First-principles data

Formula & Symmetry & System & Functional & Electron mobility in the photodiode [cm² V⁻¹ s⁻¹] & Hole drift mobility in the photodiode [cm² V⁻¹ s⁻¹] \\
\hline
KBO2 (potassium metaborate) & R-3c, No. 167 & wavelength: 193, thickness: 1200, diameter: 40, bias: 3, gap: HSE06, bands: semilocal & AMSET (on r²SCAN's bands) & 12.0 & 0.8 \\
delafossite AuAlO2 & R-3m, No. 166 & - & AMSET (on r²SCAN's bands) & 114.4 & 194.6 \\